Calculated properties

compound & symmetry & method & result \\
\hline
Cs3SO4F & I4/mcm & vdW-DF-cx & V/N 20.0 Å^3/atom \\
In$_{0.4375}$Al$_{0.5625}$As$_{0.4375}$Sb$_{0.5625}$/In$_{0.6875}$Ga$_{0.3125}$As$_{0.625}$Sb$_{0.375}$ heterojunction (substrate: GaSb(001)) & - & HSE06 + SOC & conduction band step from the first layer to the second layer -0.776 eV; valence band step from the second layer to the first layer -0.172 eV; computed band gap of the first layer 1.108 eV; computed band gap of the second layer 0.160 eV \\